* tetragonal intermetallic Ru2NbIn (space group P4/mmm): DFT-r2SCAN plasma frequency 2.16 eV, rms band velocity at the Fermi level 2.78 ×10⁵ m/s, ρ_0λ product 36.4 ×10⁻¹⁶ Ω m², ω_p,min 1.32 eV, largest principal plasma frequency 2.48 eV, resistivity × MFP along the best axis 28.5 ×10⁻¹⁶ Ω m²
* CsDyS2 (space group R-3m), at 600 K: r2SCAN+rVV10 frequency at which the normalised accumulated lattice thermal conductivity reaches 50% 48 cm-1, frequency at which the normalised accumulated lattice thermal conductivity reaches 90% 109 cm-1
* monoclinic magnesium yttrium fluoride MgY2F8 (space group C2/m), +3% uniaxial strain along [010]: DFT-PBEsol lowest ω_opt(Γ) (< 0 if imaginary) 110.2 cm-1, average electronic part of the relative permittivity 2.378, long-wavelength refractive index n_∞ averaged over polarisation directions 1.542
* trigonal scandium chromium iodide ScCrI6 (space group P-31m): r2SCAN+U+rVV10 minimum Cr–I interatomic distance 2.76 Å, minimum Sc–I interatomic distance 2.86 Å
* monoclinic intermetallic Ca4MgIn (space group C2/m): DFT-r2SCAN average Bader volume of Ca 20.8 Å^3, average Bader volume of Mg 60.2 Å^3, average Bader volume of In 60.9 Å^3
* BaSi7P10 (space group P1), Ba vacancy, in the growth that favours it most: r2SCAN with HSE06 band edges defect formation energy at mid-gap 2.11 eV
* monoclinic Sn4SbAsSe2 (space group P2/m): DFT-HSE06 theoretical bandgap 0.00 eV
* monoclinic barium hafnium molybdenum oxide Ba3Hf2MoO9 (space group C2/m): r2SCAN+U formation enthalpy -3.37 eV per atom